First-principles data

Compound & Space group & expt. & Method & Enthalpy of formation [eV per atom] \\
\hline
rhombohedral GdSc(BO$_3$)$_2$ & R-3, No. 148 & - & r²SCAN & -3.28 \\
Hg2PbSiAs4 & I-42m & - & GGA-PBEsol & 0.09 \\
tetragonal Cs$_5$PtO$_2$Se & P4/mmm, No. 123 & - & r2SCAN+rVV10 & -1.18 \\
tetragonal LaCoGe$_3$ & I4mm, No. 107 & - & vdW-DF2 & -0.43 \\
tetragonal ordered Sc$_{0.6}$Ga$_{0.2}$Al$_{0.2}$N & I4mm, No. 107 & - & r²SCAN & -1.53 \\
monoclinic CaAl$_2$O$_4$ (monocalcium aluminate) & P2$_1$/m, No. 11 & CaAl2O4 (P21/c): formation enthalpy -2323 kJ/mol (298 K) & PBE0 & -3.18 \\
marcasite-type OsP2 & Pnnm & formation enthalpy -31.5 kcal/mol (298 K) & PBE+D3 & -0.61 \\
monoclinic BaCuBiS$_3$ & P2$_1$/m, No. 11 & - & GGA-PBEsol & -0.98 \\
monoclinic TlCaMnCl$_5$ & C2/c, No. 15 & - & r2SCAN+U+rVV10 & -1.89 \\
trigonal W$_2$Ru$_7$Ir & P3m1, No. 156 & - & HSE & 0.02 \\
monoclinic Zr$_4$Ta$_2$Si$_5$ & C2/m, No. 12 & - & BEEF-vdW & -0.36 \\
rhombohedral ScHf$_3$Zr$_3$N$_8$ & R-3m, No. 166 & - & r²SCAN & -1.92 \\
Y4SnTe2S & Imma & - & r2SCAN+rVV10 & -1.60 \\
WPd6Ag & P4/mmm & - & r²SCAN & -0.09 \\
rhombohedral Pd$_6$Cu$_3$Ag$_2$ & R-3m, No. 166 & - & r²SCAN & -0.06 \\
Cu2ZnSnTe3Se & P1 & - & HSE & -0.39 \\